Calculated properties

Calculations on KBiO2 in C2/c, #15 with r²SCAN yield a conduction-band effective mass of 0.61 mₑ.
With r²SCAN, we obtain for YScAl2N4 in C2/m, #12 (remark: doubtful) a conduction-band effective mass of 0.36 mₑ.